Formula & Space group & Method & Hole drift mobility μ$_{p}$ (⊥ c, T = 300 K) [cm2/V·s] & Hole mobility along the c axis at 300 K [cm2/V·s] & μ$_{h}$ (strain-plane average, 300 K) [cm2/V·s] & μ$_{p}$ normal to the strained plane at 300 K [cm2/V·s] \\
\hline
trigonal AlB$_{2}$N$_{2}$P & P3m1 & PBEsol on HSE06 bands with spin–orbit coupling & 123.0 & 1.049 & 123.0 & 1.049 \\